compound & space group & system & theory & remark & result \\
\hline
copper magnesium rhodium oxide (Cu$_7$MgRh$_6$O$_{14}$) & R$\bar{3}$ & double counting: following, bands: pbesol, kelvin: 600 & PBEsol+DMFT at 600 K with no U on the anions, paramagnetic & - & paramagnet's gap by DMFT 0.0 eV; mass enhancement by DMFT 1.03; electronic heat capacity coefficient γ by DMFT, per formula unit 31.1 mJ/(mol K²); paramagnet's largest lasting local moment along one axis by DMFT 0.00 μB; largest instantaneous local moment along one axis by DMFT 1.10 μB \\
amorphous Zn52Ga24Al17Zr7 oxide & - & - & r²SCAN+rVV10 & a learned potential made the glass & harmonic heat capacity (100 K) 0.228 J/(g K); harmonic heat capacity (150 K) 0.333 J/(g K); harmonic heat capacity (200 K) 0.415 J/(g K); harmonic heat capacity (250 K) 0.477 J/(g K); harmonic heat capacity (300 K) 0.523 J/(g K); harmonic heat capacity (400 K) 0.582 J/(g K) \\
Ra$_2$TeF$_2$ & I4/mmm & - & r²SCAN+rVV10 shifted to the HSE06 gap & - & onset of direct absorption at 1 per μm 3.47 eV; theoretical onset above band gap 0.08 eV; onset of direct absorption at 10 per μm 3.97 eV; direct absorption at 589 nm 0.00 per μm; efficiency of an ideal solar cell 0.5 μm thick by direct absorption 1.4 % \\
RuAuZn$_2$ intermetallic & P4/mmm & - & DFT (r2SCAN) & - & interband ε2 (0.5 eV) 51; interband ε2 (0.75 eV) 29; interband ε2 (1 eV) 23; interband ε2 (1.25 eV) 24; interband ε2 (1.5 eV) 25; interband ε2 (2 eV) 20 \\
Cu$_3$CrTe$_2$S$_2$ & Cmm2 & - & DFT (r2SCAN) & - & states at the Fermi level per eV per atom of its element (Cu 3d) 0.14; states at the Fermi level per eV per atom of its element (Cr 3d) 0.71; states at the Fermi level per eV per atom of its element (Te 5s) 0.004; states at the Fermi level per eV per atom of its element (Te 5p) 0.31; states at the Fermi level per eV per atom of its element (S 3p) 0.15 \\
potassium sodium americium fluoride (KNaAmF$_6$) & P$\bar{1}$ & - & hybrid DFT (HSE06) & - & theoretical least direct gap 3.23 eV \\
LaAu$_4$Sn$_6$ intermetallic & I$\bar{4}$2m & - & DFT (r2SCAN) & - & resistivity times mean free path along worst axis 31.7 ×10⁻¹⁶ Ω m² \\
indium lead bromide (In$_2$PbBr$_6$) & R3 & - & DFT (PBEsol) & - & lowest optical phonon at the zone centre (negative if imaginary) 36.80 cm⁻¹; mean electronic relative permittivity 4.822; long-wavelength refractive index (mean over directions) 2.196 \\